1. Mg8Pt4B in No. 227: r²SCAN specific heat capacity at 300 K 0.306 J/(g K), molar electronic heat capacity Ce 3 J/(mol K)
2. Ga4PAs2Sb in I-4: r²SCAN wavenumber of the lowest-lying optical phonon at the Brillouin zone centre (negative if imaginary) 78.89 cm⁻¹, mean linear expansion coefficient α at 300 K 6.253 ×10⁻⁶ K⁻¹, heat-capacity-weighted average of the mode Grüneisen parameters at 300 K 0.773, molar heat capacity at constant pressure and 300 K 185.04 J/(mol K), third-law entropy at 298.15 K 254.64 J/(mol K)